DFT results

Ta₂V₃Ge in #166 by r2SCAN -> ρλ along the worst axis 14.1 ×10⁻¹⁶ Ω m²
Sr₂ScNbO₆ in #127 by PBEsol -> V/N 13.0 A^3/atom
VAgSi₂ in #123 by HSE06 (remark: doubtful) -> average Fermi velocity 3.539 10⁵ m/s
AgPt₂S₃ in #164, element: Ag by r2SCAN, harmonic -> r2SCAN rms vibrational amplitude of Ag per Cartesian direction at 298 K 0.129 angstrom
TaWRh₆ in #123 by r2SCAN -> Bader volume averaged over Ta sites 12.2 Å^3, Bader volume averaged over W sites 13.2 Å^3, Bader volume averaged over Rh sites 14.8 Å^3
NbO2 in I41/a, at 300 K by r2SCAN -> median phonon MFP for thermal transport 44 nm, thermal-conductivity-weighted median phonon group velocity 3.6 km s⁻¹, τ_median of heat-conducting phonons 9.3 ps
V₅CrRu₆ in #65 by r2SCAN -> minimum V–Ru interatomic distance 2.55 angstrom, minimum Cr–Ru interatomic distance 2.62 angstrom
BaFe2C2 in I4/mmm, +3% biaxial strain in the (001) plane, other dimensions held by LDA -> density of states N(E) averaged over approximately EF ± 0.2 eV 0.515 states/eV per atom, mean biaxial stress (tension positive) 11.60 GPa